First-principles data

Zn5Y in P6/mmm, No. 191
functional: r2SCAN
phonon-limited electrical resistivity at room temperature in the lowest-resistivity direction: 12.07 μΩ cm

Pt2FeSc in P4/mmm, No. 123
functional: PBEsol
phonon-limited electrical resistivity at room temperature in the lowest-resistivity direction: 10.81 μΩ cm
magnitude of the mean spin polarization P of the phonon-limited conductivity: 0.00 %
maximum current spin polarization in any direction (electron–phonon scattering only): 0.00 %

Al2Co2Ge in P-3m1, No. 164
functional: r2SCAN
phonon-limited electrical resistivity at room temperature in the lowest-resistivity direction: 9.83 μΩ cm